With PET-OMAD-S (machine-learned potential), we obtain for Sn (space group R$\bar{3}$m) a unit-cell volume (hexagonal axes, 9 atoms) of 236.4 Å³ and a volume per atom of 26.27 Å³.

Calculations on AuLi2AsS4 (space group P-42m) with PET-OMat-S (machine-learned potential) yield a unit-cell volume of 170.7 Å³ and a number of atoms in the cell of 8.

Calculations on AlHfVO$_6$ (space group P2$_1$/c) with r2SCAN yield a unit-cell volume (36 atoms) of 358.9 Å³.

With r2SCAN, we obtain for NaAsP2O8 (space group C2/m) a unit-cell volume (Z = 2) of 280.3 Å³ and a volume per atom of 11.68 Å³.

Calculations on ordered In$_{0.25}$Al$_{0.75}$P$_{0.5}$Sb$_{0.5}$ (space group Cm) with PBEsol yield a unit-cell volume of 409.1 Å³ and a number of atoms in the cell of 16.

Calculations on layered LCO with revTPSS yield a unit-cell volume (hexagonal axes, Z = 3) of 95.86 Å³ and a volume per atom of 7.988 Å³.

Calculations on Li4Zn4AsP3 (space group Cm) with vdW-DF2 yield a unit-cell volume of 418.8 Å³, a number of formula units Z of 2 and a volume per atom of 17.45 Å³.

With PBEsol, we obtain for Tl2SeO4 (space group Pnma) (remark: it relaxed far from the starting structure) a unit-cell volume (28 atoms) of 519.1 Å³.

With MS-B86bl, we obtain for SrCaHgGe (space group I-4m2) a unit-cell volume (8 atoms) of 225.0 Å³ and a volume per atom of 28.13 Å³.

With r2SCAN, we obtain for NbNi2 (space group Immm) a unit-cell volume (Z = 2) of 77.09 Å³.

With r2SCAN, we obtain for Sc$_3$AlC$_2$ (space group P6$_3$/mmc) a unit-cell volume (Z = 2) of 196.6 Å³.

Calculations on Zr$_3$Ti$_3$Ge$_2$Si (space group P$\bar{6}$2m) with r2SCAN+D3(BJ)+SOC yield a unit-cell volume of 158.9 Å³ and a number of atoms in the cell of 9.